Experiment gives FeCO3 (calcite type, R-3c) a refractive index of 1.789 (geometric mean of ordinary (twice) and extraordinary indices). Experiment gives FeCO3 (siderite, R-3c) a size of the birefringence of 0.242 (at 589 nm, uniaxial negative). According to r²SCAN+U shifted to the HSE06 gap, FeCO$_3$ [C2/c, No. 15] has a long-wavelength limit of the optical refractive index n$_∞$ of 1.80, a high-frequency relative permittivity of 3.24, a n at 589 nm of 1.83, a birefringence in the long-wavelength limit of 0.224, a Δn at 589 nm of 0.240 and an Abbe no. of 41. At the r²SCAN shifted to the HSE06 gap level, Bi$_2$Mo$_3$O$_{12}$ [C2/c, No. 15] shows a long-wavelength limit of the optical refractive index n$_∞$ of 2.28, a high-frequency relative permittivity of 5.21, a n at 589 nm of 2.38, a birefringence in the long-wavelength limit of 0.130, a Δn at 589 nm of 0.156 and an Abbe no. of 18. At the r²SCAN+rVV10 shifted to the HSE06 gap level, ordered Cs$_{0.5}$Rb$_{0.5}$H [P4/mmm, No. 123] shows a long-wavelength limit of the optical refractive index n$_∞$ of 1.66, a high-frequency relative permittivity of 2.75, a n at 589 nm of 1.72, a birefringence in the long-wavelength limit of 0.004, a Δn at 589 nm of 0.003 and an Abbe no. of 15. At the r²SCAN shifted to the HSE06 gap with spin–orbit coupling level, YBi(AsO$_4$)$_2$ [I$\bar{4}$m2, No. 119] shows a long-wavelength limit of the optical refractive index n$_∞$ of 1.96, a high-frequency relative permittivity of 3.85, a n at 589 nm of 2.01, a birefringence in the long-wavelength limit of 0.074, a Δn at 589 nm of 0.069 and an Abbe no. of 28. According to r²SCAN+rVV10 shifted to the HSE06 gap, Cs$_2$NaTbBr$_6$ [Fm$\bar{3}$m, No. 225] (remark: 4f levels left out) has a long-wavelength limit of the optical refractive index n$_∞$ of 1.76, a high-frequency relative permittivity of 3.09, a n at 589 nm of 1.79, an Abbe no. of 33, a direct optical absorption onset E$_{onset}$ at 1 μm⁻¹ of 5.66 eV and a calculated absorption onset relative to the band gap of 0.17 eV. According to r²SCAN+rVV10 shifted to the HSE06 gap, C$_8$H$_8$HoNO$_9$ [P$\bar{1}$, No. 2] has a long-wavelength limit of the optical refractive index n$_∞$ of 1.71, a high-frequency relative permittivity of 2.94, a n at 589 nm of 1.75, a birefringence in the long-wavelength limit of 0.298, a Δn at 589 nm of 0.347 and an Abbe no. of 22. According to r²SCAN+U shifted to the HSE06 gap, K$_2$VF$_6$ [C2/m, No. 12] has a long-wavelength limit of the optical refractive index n$_∞$ of 1.53, a high-frequency relative permittivity of 2.35, a n at 589 nm of 1.55, a birefringence in the long-wavelength limit of 0.026, a Δn at 589 nm of 0.028 and an Abbe no. of 46. At the r²SCAN+U shifted to the HSE06 gap level, MgMn$_2$O$_4$ [I4$_1$/a, No. 88] shows a long-wavelength limit of the optical refractive index n$_∞$ of 2.07, a high-frequency relative permittivity of 4.29, a n at 589 nm of 2.17, a birefringence in the long-wavelength limit of 0.219, a Δn at 589 nm of 0.257 and an Abbe no. of 11. In experiments on PbP2O6 (amorphous), the refractive index is 1.772 (at 546.1 nm). According to r²SCAN shifted to the HSE06 gap, PbP2O6 [P21/c] has a long-wavelength limit of the optical refractive index n$_∞$ of 1.73, a high-frequency relative permittivity of 3.01, a n at 589 nm of 1.76, a birefringence in the long-wavelength limit of 0.006, a Δn at 589 nm of 0.006 and an Abbe no. of 47. At the r²SCAN shifted to the HSE06 gap level, Na$_5$TlSn$_3$ [P2$_1$/c, No. 14] shows a long-wavelength limit of the optical refractive index n$_∞$ of 4.27, a high-frequency relative permittivity of 18.2, a n at 589 nm of 3.75, a birefringence in the long-wavelength limit of 0.370, a Δn at 589 nm of 0.720 and a direct optical absorption onset E$_{onset}$ at 1 μm⁻¹ of 0.72 eV. At the r²SCAN+rVV10 shifted to the HSE06 gap level, BaCaPb2Cl8 [Pmmm] shows a long-wavelength limit of the optical refractive index n$_∞$ of 1.93, a high-frequency relative permittivity of 3.71, a n at 589 nm of 1.98, a birefringence in the long-wavelength limit of 0.006, a Δn at 589 nm of 0.007 and an Abbe no. of 26. According to r²SCAN shifted to the HSE06 gap, Rb$_4$IrO$_4$ [I4/m, No. 87] has a long-wavelength limit of the optical refractive index n$_∞$ of 1.89, a high-frequency relative permittivity of 3.56, a n at 589 nm of 1.97, a birefringence in the long-wavelength limit of 0.234, a Δn at 589 nm of 0.277 and a direct optical absorption onset E$_{onset}$ at 1 μm⁻¹ of 2.46 eV. According to r²SCAN shifted to the HSE06 gap, RbAgC2 [P4/mmm] has a long-wavelength limit of the optical refractive index n$_∞$ of 1.81, a high-frequency relative permittivity of 3.28, a n at 589 nm of 1.88, a birefringence in the long-wavelength limit of 0.401, a Δn at 589 nm of 0.478 and an Abbe no. of 14. According to r²SCAN+rVV10 shifted to the HSE06 gap, Tl$_3$TiCl$_7$ [Cm, No. 8] has a long-wavelength limit of the optical refractive index n$_∞$ of 2.15, a high-frequency relative permittivity of 4.62, a n at 589 nm of 2.38, a birefringence in the long-wavelength limit of 0.153, a Δn at 589 nm of 0.351 and a direct optical absorption onset E$_{onset}$ at 1 μm⁻¹ of 2.53 eV. At the r²SCAN+U shifted to the HSE06 gap level, YMnW$_2$O$_8$ [P$\bar{1}$, No. 2] shows a long-wavelength limit of the optical refractive index n$_∞$ of 2.28, a high-frequency relative permittivity of 5.21, a n at 589 nm of 2.39, a birefringence in the long-wavelength limit of 0.191, a Δn at 589 nm of 0.141 and a direct optical absorption onset E$_{onset}$ at 1 μm⁻¹ of 1.52 eV. At the r²SCAN shifted to the HSE06 gap level, Sr$_2$PuO$_4$ [Pbam, No. 55] shows a long-wavelength limit of the optical refractive index n$_∞$ of 1.91, a high-frequency relative permittivity of 3.66, a n at 589 nm of 1.95, a birefringence in the long-wavelength limit of 0.060, a Δn at 589 nm of 0.068 and an Abbe no. of 35.